## BaLa2ZnTe4S in I4/mcm
r2SCAN meta-GGA results
volume of the unit cell (36 atoms): 1142 Å³
volume per atom: 31.73 Å³

## BaCu₂O₄ in Imma
r2SCAN+U results
volume of the unit cell: 439.3 Å³
number of atoms in the cell: 28

## LaTlSeTe in R3m
DFT (PBEsol) results
volume of the unit cell (hexagonal axes, 12 atoms): 400.4 Å³
volume per atom: 33.36 Å³

## Au₂Cu₂InSn in I4mm
DFT (PBEsol) results
volume of the unit cell: 211.1 Å³
number of atoms in the cell: 12